Simulation summary

* Cu₃MoTi₂ [P3m1, No. 156]: EAM (force field) (remark: doubtful: it relaxed to a cell whose proportions differ from the given one's by over 8%) volume of the conventional unit cell 91.21 Å³, number of formula units Z 1, volume per atom 15.20 Å³
* NaSrZnAs [Imm2]: PET-OMat-S (machine-learned potential) cell volume V (Z = 2) 206.4 Å³, volume per atom 25.80 Å³